SrCaAuAl (space group Amm2, No. 38), at the lattice parameters of SrCaAuZn by r2SCAN meta-GGA => mean NN distance 2.896 Å, average Al-site bond length (2 nearest neighbors) 2.586 Å
PdAgSn2, (11-20) film, about 10 Å thick, with Ga for the outermost Sn by DFT (PBEsol) => mean NN distance 2.594 Å, thickness between the outermost atoms 8.328 Å, shortest interatomic distance between a substituted site and the remainder of the film 2.467 Å
CaCu4Cd (space group F-43m, No. 216), at the lattice parameters of CaCu4In by r2SCAN meta-GGA => mean NN distance 2.676 Å, average Cd-site bond length (16 nearest neighbors) 3.011 Å
1T-PtS2 (space group P-3m1, No. 164), sheared by +1.12% between the [1-100] and [0001] axes by HSE06+D3 => mean NN distance 2.370 Å, minimum distance from S to its nearest neighbors 2.370 Å, maximum first-shell bond length around sulfur 2.371 Å
FeIrSe3 (space group Cmc21, No. 36), at the lattice parameters of FeCoSe3 by DFT (PBEsol) => mean NN distance 2.286 Å, average Ir-site bond length (7 nearest neighbors) 2.484 Å
AuIn2Sn2Sb (11-20) surface (space group R-3m, No. 166), 10.8 Å thin film by r2SCAN meta-GGA => mean NN distance 2.890 Å, distance between the top and bottom atomic planes of the slab 8.764 Å, shortest interatomic distance 2.759 Å